formula, space group, method, result
cubic Se4SnSr3, I-43m, r2SCAN meta-GGA, net magnetic moment 0.00 μB/formula unit
tetragonal Mn2Pt2SbTe, P-4m2, r2SCAN meta-GGA, net moment per formula unit 9.08 μB